| formula | symmetry | functional | remark | result |
|---|---|---|---|---|
| Pd₂C | I4/mcm, #140 | mBEEF | doubtful | volume of the unit cell (Z = 4) 146.5 Å³; volume per atom 12.21 Å³ |
| RuWSi | F4̄3m, #216 | GGA-PBEsol | - | volume of the unit cell (Z = 4) 192.2 Å³; volume per atom 16.01 Å³ |
| NbTa₂TeI₇ | Cm, #8 | HSE06+D3 | - | volume of the unit cell (44 atoms) 1311 Å³; volume per atom 29.79 Å³ |
| alpha-tellurium dioxide | P4₁2₁2, #92 | SevenNet-l3i5 (machine-learned potential) | - | volume of the unit cell 188.4 Å³; number of formula units Z 4 |
| SiSn | Fm3̄m, #225 | GGA-PBEsol | - | volume of the unit cell 173.7 Å³; number of formula units Z 4 |
| RuMoHf₂ | P4/mmm, #123 | PET-OMat-S (machine-learned potential) | - | volume of the unit cell (4 atoms) 70.56 Å³ |
| CoTiSi | Pnma, #62 | r²SCAN | - | volume of the unit cell 154.4 Å³; number of formula units Z 4 |
| rocksalt silver chloride | - | PET-OMATPES (a learned potential that was trained on r2SCAN), at its own relaxed structure and not DFT's | - | volume of the unit cell (Z = 4) 170.6 Å³ |
| iron (Fe) | Fm3̄m, #225 | rVV10 | doubtful | volume of the unit cell 41.23 Å³; number of atoms in the cell 4 |
| ordered CdTe₀.₂₅Se₀.₇₅ | P4̄3m, #215 | r2SCAN+rVV10 | - | volume of the unit cell 239.0 Å³; number of atoms in the cell 8 |
| Ru2P2S | P21 | r2SCAN+rVV10 | - | volume of the unit cell (Z = 8) 578.0 Å³; volume per atom 14.45 Å³ |
| HfMgS₃ | R3c, #161 | r²SCAN | - | volume of the unit cell (hexagonal axes) 622.2 Å³; number of atoms in the cell 30 |
| AlCuNi₂ | Pmma, #51 | r²SCAN | - | volume of the unit cell (Z = 2) 89.76 Å³ |
| NbGaSb | P4/nmm | r²SCAN | - | volume of the unit cell (6 atoms) 115.7 Å³ |
| RbBrF | I4/mmm, #139 | r²SCAN | - | volume of the unit cell 320.8 Å³; number of formula units Z 4; volume per atom 26.73 Å³ |
| Ni₂ZrBaSb₂ | R3m, #160 | r²SCAN | - | volume of the unit cell (hexagonal axes) 426.4 Å³; number of formula units Z 3 |
| Cr₄Zn₃CaO₁₂ | Im3̄, #204 | PBE+U | - | volume of the unit cell 406.8 Å³; number of atoms in the cell 40; volume per atom 10.17 Å³ |
| CdCaAsH | P6₃mc, #186 | HSE | - | volume of the unit cell (8 atoms) 163.4 Å³; volume per atom 20.42 Å³ |
| OsC₃O₃Cl₂ | P3₁, #144 | r²SCAN | - | volume of the unit cell 639.4 Å³; number of formula units Z 3; volume per atom 23.68 Å³ |
| Au₃Ni | P6₃/mmc, #194 | GGA-PBEsol | - | volume of the unit cell 123.3 Å³; number of atoms in the cell 8 |
| Si₂GeSn | R3m, #160 | r²SCAN | - | volume of the unit cell (hexagonal axes) 289.8 Å³; number of formula units Z 3; volume per atom 24.15 Å³ |
| Sr3CdF8 | Pm-3m | PET-MAD-S 1.6 (machine-learned potential) | - | volume of the unit cell 184.3 Å³; number of atoms in the cell 12 |
| PtKCsTe₂ | Imm2, #44 | PET-OMat-S (machine-learned potential) | - | volume of the unit cell (Z = 2) 370.9 Å³ |
| In₂GeBi₂ | C2/m, #12 | HSE | - | volume of the unit cell (20 atoms) 550.6 Å³ |
| Sr2Cu3Ge | R-3m | MACE-MPA-0 (machine-learned potential) | - | volume of the unit cell (hexagonal axes) 368.2 Å³; number of formula units Z 3; volume per atom 20.46 Å³ |
| CrK₃O₈ | I4̄2m, #121 | SevenNet-0+D3(BJ) (machine-learned potential) | - | volume of the unit cell (Z = 2) 346.5 Å³; volume per atom 14.44 Å³ |
| ordered Cd₀.₅Zn₀.₅Te | P3m1, #156 | PBEsol+D3 | - | volume of the unit cell (4 atoms) 119.6 Å³ |
| SbN | C2/m | optB88-vdW | doubtful: it relaxed to a cell whose proportions differ from the given one's by over 8% | volume of the unit cell 234.6 Å³; number of formula units Z 4; volume per atom 29.33 Å³ |
| La3LuIn4 | P4/mmm | GGA-PBEsol | - | volume of the unit cell 224.4 Å³; number of formula units Z 1; volume per atom 28.04 Å³ |
| Hg2ZnSeTe2 | Imm2 | Stillinger-Weber (force field) | - | volume of the unit cell 358.0 Å³; number of formula units Z 2 |
| VTi₄Mg₂LiN₈ | P4̄m2, #115 | GGA-PBEsol | - | volume of the unit cell 146.7 Å³; number of formula units Z 1 |
| Fe₃Sr₂Ba₃O₁₂ | P1, #1 | r2SCAN+U | - | volume of the unit cell (Z = 1) 284.4 Å³ |